We ran r2SCAN+rVV10 on orthorhombic RbCs4At5 (space group Immm, orthorhombic) and found that its hull distance is 36 meV atom⁻¹, its crystal density is 4.73 g cm⁻³ and its formation energy per atom including spin-orbit coupling is -1.449 eV per atom.
When orthorhombic PuCuCe2S5 (space group Cmc21, orthorhombic) is calculated with r2SCAN, the hull distance is 25 meV atom⁻¹, the cohesion energy is 5.30 eV per atom and the crystal density is 6.26 g cm⁻³.
When orthorhombic Bi3KO4Br2 (space group Amm2, orthorhombic) is calculated with r2SCAN, the hull distance is 8 meV atom⁻¹, the cohesion energy is 3.61 eV per atom, the crystal density is 7.09 g cm⁻³ and the formation energy per atom including spin-orbit coupling is -1.309 eV per atom.
As measured, Na2CO3·10H2O (Cc) has a density of 1.46 g/cm³ (293 K). We ran r2SCAN+rVV10 on Na2CO3·10H2O (space group Cc) and found that its hull distance is 0.0 meV atom⁻¹, its cohesion energy is 3.82 eV per atom and its crystal density is 1.56 g cm⁻³.
We ran r2SCAN+rVV10 on monoclinic C2H6S2 (space group P21/c, monoclinic) and found that its hull distance is 49 meV atom⁻¹, its cohesion energy is 3.70 eV per atom and its crystal density is 1.41 g cm⁻³.
When monoclinic NpNa2Se3 (space group C2/m, monoclinic) is calculated with r2SCAN+rVV10, the hull distance is 0.0 meV atom⁻¹, the cohesion energy is 4.11 eV per atom, the crystal density is 5.61 g cm⁻³ and the formation energy per atom including spin-orbit coupling is -1.558 eV per atom.
When triclinic AuTlI6 (space group P-1, triclinic) is calculated with r2SCAN+rVV10, the hull distance is 14 meV atom⁻¹, the cohesion energy is 2.07 eV per atom, the crystal density is 6.06 g cm⁻³ and the formation energy per atom including spin-orbit coupling is -0.181 eV per atom.